Crystal; Symmetry; Method; Result
Zn2EuAs2; P-3m1, no. 164; DFT (r2SCAN); "average on-site force constant of Eu 78 N/m; average on-site force constant of Zn 71 N/m; average on-site force constant of As 122 N/m"
Gd3C; Immm; PET-OMat-S (machine-learned potential); ΔE_f -0.15 eV atom⁻¹